First-principles data

## Sr₂PtScO₆ (space group Fm3̄m)
r2SCAN results
states at the Fermi level per eV per atom of its element (Sr 4d): 0.062
states at the Fermi level per eV per atom of its element (Pt 5d): 1.35
states at the Fermi level per eV per atom of its element (Sc 3d): 0.015
states at the Fermi level per eV per atom of its element (O 2p): 0.37

## MnPdAs (space group P6̄2m)
r2SCAN results
states at the Fermi level per eV per atom of its element (Mn 3d): 0.14
states at the Fermi level per eV per atom of its element (Pd 4d): 0.23
states at the Fermi level per eV per atom of its element (As 4s): 0.056
states at the Fermi level per eV per atom of its element (As 4p): 0.35

## Zr₅NiRu₄ (space group P4/mmm)
r2SCAN results
states at the Fermi level per eV per atom of its element (Zr 4d): 0.32
states at the Fermi level per eV per atom of its element (Ni 3d): 0.30
states at the Fermi level per eV per atom of its element (Ru 4d): 0.18

## La₃AgZn₈ (space group R3m)
r2SCAN results
states at the Fermi level per eV per atom of its element (La 5d): 0.95
states at the Fermi level per eV per atom of its element (La 4f): 0.11
states at the Fermi level per eV per atom of its element (Ag 4d): 0.049
states at the Fermi level per eV per atom of its element (Zn 3d): 0.010

## Y6RhTe2 (space group Pnma)
r2SCAN+rVV10 results
states at the Fermi level per eV per atom of its element (Y 4d): 0.65
states at the Fermi level per eV per atom of its element (Rh 4d): 0.17
states at the Fermi level per eV per atom of its element (Te 5s): 0.008
states at the Fermi level per eV per atom of its element (Te 5p): 0.044

## SrMg₂Au₂Zn₂ (space group R3̄m)
r2SCAN results
states at the Fermi level per eV per atom of its element (Sr 4d): 0.70
states at the Fermi level per eV per atom of its element (Au 5d): 0.048
states at the Fermi level per eV per atom of its element (Zn 3d): 0.006

## CaAl2 (space group Imma)
r2SCAN results
states at the Fermi level per eV per atom of its element (Ca 3d): 0.31
states at the Fermi level per eV per atom of its element (Al 3p): 0.21

## ThIr3B2 (space group P6/mmm)
r2SCAN results
states at the Fermi level per eV per atom of its element (Th 6d): 0.32
states at the Fermi level per eV per atom of its element (Th 5f): 0.15
states at the Fermi level per eV per atom of its element (Ir 5d): 0.31
states at the Fermi level per eV per atom of its element (B 2p): 0.12

## ZrMnAl (space group Imma)
r2SCAN results
states at the Fermi level per eV per atom of its element (Zr 4d): 0.75
states at the Fermi level per eV per atom of its element (Mn 3d): 0.81
states at the Fermi level per eV per atom of its element (Al 3p): 0.21

## SrCaAu (space group I4mm)
r2SCAN results
states at the Fermi level per eV per atom of its element (Sr 4d): 0.78
states at the Fermi level per eV per atom of its element (Ca 3d): 0.63
states at the Fermi level per eV per atom of its element (Au 5d): 0.047

## CoNiZn₂ (space group I4/mmm)
r2SCAN results
states at the Fermi level per eV per atom of its element (Co 3d): 0.52
states at the Fermi level per eV per atom of its element (Ni 3d): 0.52
states at the Fermi level per eV per atom of its element (Zn 3d): 0.008

## Ba₂Sr₂In₃ (space group R3̄m)
r2SCAN results
states at the Fermi level per eV per atom of its element (Ba 5d): 0.47
states at the Fermi level per eV per atom of its element (Sr 4d): 0.27
states at the Fermi level per eV per atom of its element (In 5s): 0.018
states at the Fermi level per eV per atom of its element (In 5p): 0.56

## SrMnGa₃ (space group I4̄m2)
r2SCAN results
states at the Fermi level per eV per atom of its element (Sr 4d): 0.21
states at the Fermi level per eV per atom of its element (Mn 3d): 0.25
states at the Fermi level per eV per atom of its element (Ga 4s): 0.024
states at the Fermi level per eV per atom of its element (Ga 4p): 0.20

## CaSn (space group Cmcm)
r2SCAN results
states at the Fermi level per eV per atom of its element (Ca 3d): 0.40
states at the Fermi level per eV per atom of its element (Sn 5s): 0.028
states at the Fermi level per eV per atom of its element (Sn 5p): 0.31

## RbMn₃Sb₅ (space group P6/mmm)
r2SCAN+rVV10 results
states at the Fermi level per eV per atom of its element (Mn 3d): 0.51
states at the Fermi level per eV per atom of its element (Sb 5s): 0.019
states at the Fermi level per eV per atom of its element (Sb 5p): 0.36

## FePdSb6 (space group C2/m)
r2SCAN results
states at the Fermi level per eV per atom of its element (Fe 3d): 0.004
states at the Fermi level per eV per atom of its element (Pd 4d): 0.003
states at the Fermi level per eV per atom of its element (Sb 5s): 0.001
states at the Fermi level per eV per atom of its element (Sb 5p): 0.002

## Sc₅TeSe₅ (space group C2/m)
r2SCAN results
states at the Fermi level per eV per atom of its element (Sc 3d): 0.89
states at the Fermi level per eV per atom of its element (Te 5s): 0.004
states at the Fermi level per eV per atom of its element (Te 5p): 0.075
states at the Fermi level per eV per atom of its element (Se 4p): 0.057

## YPt₂CuAl (space group I4̄m2)
r2SCAN results
states at the Fermi level per eV per atom of its element (Y 4d): 0.49
states at the Fermi level per eV per atom of its element (Pt 5d): 0.19
states at the Fermi level per eV per atom of its element (Cu 3d): 0.13
states at the Fermi level per eV per atom of its element (Al 3p): 0.42

## Ca₂Pt₃CuAl₄ (space group P4̄m2)
r2SCAN results
states at the Fermi level per eV per atom of its element (Ca 3d): 0.42
states at the Fermi level per eV per atom of its element (Pt 5d): 0.24
states at the Fermi level per eV per atom of its element (Cu 3d): 0.10
states at the Fermi level per eV per atom of its element (Al 3p): 0.51

## Co5Al (space group Cmmm)
r2SCAN results
states at the Fermi level per eV per atom of its element (Co 3d): 0.58
states at the Fermi level per eV per atom of its element (Al 3p): 0.23

## CaNi₄In (space group F4̄3m)
r2SCAN results
states at the Fermi level per eV per atom of its element (Ca 3d): 0.10
states at the Fermi level per eV per atom of its element (Ni 3d): 0.71
states at the Fermi level per eV per atom of its element (In 5s): 0.068
states at the Fermi level per eV per atom of its element (In 5p): 0.16

## PrFe2Si2 (space group I4/mmm)
r2SCAN results
states at the Fermi level per eV per atom of its element (Pr 5d): 0.30
states at the Fermi level per eV per atom of its element (Fe 3d): 0.39
states at the Fermi level per eV per atom of its element (Si 3p): 0.14

## Ni₃Cu₂ (space group R3̄m)
r2SCAN results
states at the Fermi level per eV per atom of its element (Ni 3d): 0.87
states at the Fermi level per eV per atom of its element (Cu 3d): 0.11

## Zr₂Au₃Zn₃ (space group R3m)
r2SCAN results
states at the Fermi level per eV per atom of its element (Zr 4d): 0.47
states at the Fermi level per eV per atom of its element (Au 5d): 0.050
states at the Fermi level per eV per atom of its element (Zn 3d): 0.005

## Co₂TaTe₃ (space group P2₁/m)
r2SCAN+rVV10 results
states at the Fermi level per eV per atom of its element (Co 3d): 0.40
states at the Fermi level per eV per atom of its element (Ta 5d): 0.25
states at the Fermi level per eV per atom of its element (Te 5s): 0.004
states at the Fermi level per eV per atom of its element (Te 5p): 0.12

## Ti₃NbC (space group C2/m)
r2SCAN results
states at the Fermi level per eV per atom of its element (Ti 3d): 0.90
states at the Fermi level per eV per atom of its element (Nb 4d): 0.86
states at the Fermi level per eV per atom of its element (C 2p): 0.072

## Hf4C2AsTe (space group P-6m2)
r2SCAN results
states at the Fermi level per eV per atom of its element (Hf 5d): 0.44
states at the Fermi level per eV per atom of its element (C 2p): 0.077
states at the Fermi level per eV per atom of its element (As 4s): 0.009
states at the Fermi level per eV per atom of its element (As 4p): 0.19
states at the Fermi level per eV per atom of its element (Te 5s): 0.019
states at the Fermi level per eV per atom of its element (Te 5p): 0.12

## Fe₅Ir (space group Cmmm)
r2SCAN results
states at the Fermi level per eV per atom of its element (Fe 3d): 0.51
states at the Fermi level per eV per atom of its element (Ir 5d): 0.35

## LaMg₄ (space group Immm)
r2SCAN results
states at the Fermi level per eV per atom of its element (La 5d): 1.36
states at the Fermi level per eV per atom of its element (La 4f): 0.14

## La2Rh3IrP4 (space group P-4m2)
r2SCAN results
states at the Fermi level per eV per atom of its element (La 5d): 0.48
states at the Fermi level per eV per atom of its element (La 4f): 0.093
states at the Fermi level per eV per atom of its element (Rh 4d): 0.48
states at the Fermi level per eV per atom of its element (Ir 5d): 0.85
states at the Fermi level per eV per atom of its element (P 3p): 0.26

## ScIrGe₂ (space group Immm)
r2SCAN results
states at the Fermi level per eV per atom of its element (Sc 3d): 0.53
states at the Fermi level per eV per atom of its element (Ir 5d): 0.31
states at the Fermi level per eV per atom of its element (Ge 4s): 0.021
states at the Fermi level per eV per atom of its element (Ge 4p): 0.19

## InRh3O6 (space group Cmmm)
r2SCAN results
states at the Fermi level per eV per atom of its element (In 5s): 0.017
states at the Fermi level per eV per atom of its element (In 5p): 0.064
states at the Fermi level per eV per atom of its element (Rh 4d): 1.04
states at the Fermi level per eV per atom of its element (O 2p): 0.22